Within PBEsol, Hf3ZrC4 (Pm-3m, #221) is found to have a ρ of 11.35 g cm⁻³, an average nearest-neighbor distance ⟨d_NN⟩ of 2.311 angstrom, a cell length a of 4.621 angstrom, an avg. distance from Zr to its 6 NNs of 2.311 angstrom and an avg. distance from Hf to its 6 NNs of 2.311 angstrom.